First-principles data

At the r2SCAN+rVV10 level, C4H5O2N3 (P2_1, No. 4) shows a mean electron mass of 2.50 m_e.

At the mBJ level, rhombohedral LaCrO3 (-1.5% isotropic strain within the (10-10) plane) (remark: doubtful) shows a mean electron mass of 1.52 m_e.

According to r2SCAN+rVV10, K3NdAc2Se6 (C2/m, No. 12) has a mean electron mass of 0.57 m_e.

At the MS0 level, Al4GaN3O3 (Pmm2) shows a mean electron mass of 0.36 m_e.

According to r2SCAN, Li2CaPbBr6 (R3) has a mean electron mass of 1.06 m_e.

At the PBEsol level, ordered In0.4Ga0.6P0.8Sb0.2 (Cm, No. 8) (lattice parameters set to In2Al3P4Sb values) shows a mean electron mass of 0.06 m_e.

According to r2SCAN+rVV10, Tb2CBrCl (P3m1) has a mean electron mass of 0.47 m_e.

According to r2SCAN+rVV10, C6H8GdNO9S (P-1) has a mean electron mass of 25.00 m_e.

At the r2SCAN+U level, ordered Mg0.5Zn0.5Ni2O4 (C2/m, No. 12) shows a mean electron mass of 0.89 m_e.

According to AK13, CsNa2TlCl4 (P2/m, No. 10) (remark: doubtful) has a mean electron mass of 1.58 m_e.

At the r2SCAN level, Sc2NbVO8 (Amm2, No. 38) shows a mean electron mass of 1.51 m_e.

According to r2SCAN+rVV10, Cd3AsI3 (Pm, No. 6) has a mean electron mass of 0.17 m_e.

At the r2SCAN+rVV10 level, C6H14Cl2Na2O9S2 (C2/c) shows a mean electron mass of 1.70 m_e.

At the r2SCAN+rVV10 level, Cs6HgCl8 (R-3, No. 148) shows a mean electron mass of 4.10 m_e.

According to r2SCAN+U, TlCaUBr6 (P-31c, No. 163) has a mean electron mass of 2.60 m_e.

At the r2SCAN+rVV10 level, Tl2RuCl4F2 (C2/m) shows a mean electron mass of 13.00 m_e.

At the r2SCAN level, RbPtAtO6 (P312, No. 149) shows a mean electron mass of 3.60 m_e.

According to r2SCAN, Ba8Bi4O17 (I4mm, No. 107) has a mean electron mass of 0.61 m_e.

According to r2SCAN+rVV10, PbZnTe2 (I-42d) has a mean electron mass of 0.42 m_e.

At the PBEsol level, ordered Hf0.25Ti0.75O2 (Immm, No. 71) (uniaxial strain ε = +0.8% along [100]) shows a mean electron mass of 1.00 m_e.

According to HLE17, Ca2CdI2Br4 (C2/m, No. 12) has a mean electron mass of 0.62 m_e.

According to HSE03, KNa2TlBrCl3 (Pm, No. 6) has a mean electron mass of 0.75 m_e.

According to r2SCAN, Al2CO (P-4m2, No. 115) has a mean electron mass of 0.28 m_e.

At the r2SCAN level, SrVTeO6 (P-31c, No. 163) shows a mean electron mass of 20.00 m_e.

According to r2SCAN+U, MgNi2F6 (P-31m, No. 162) has a mean electron mass of 43.00 m_e.

According to r2SCAN+rVV10, Tl2HfI4Cl2 (C2/m, No. 12) has a mean electron mass of 1.00 m_e.

At the r2SCAN level, RbNaSeO4 (P6_3, No. 173) shows a mean electron mass of 0.56 m_e.

According to r2SCAN+rVV10, a 2D sheet of γ-PdCl2 (4L) has a mean electron mass of 0.66 m_e.

According to OFR2, SbGaO3 (Cm, No. 8) has a mean electron mass of 0.47 m_e.

At the r2SCAN+rVV10 level, KSbBr6 (P4_2/m, No. 84) shows a mean electron mass of 0.92 m_e.

According to r2SCAN+rVV10, Ba3AsN (C2/m, No. 12) has a mean electron mass of 0.47 m_e.

At the r2SCAN+rVV10 level, ordered Ba0.25Sr0.5Ca0.25Hf0.5Ti0.5O3 (R3m, No. 160) (remark: doubtful: the result may have an error that comes from the set-up or the analysis) shows a mean electron mass of 0.97 m_e.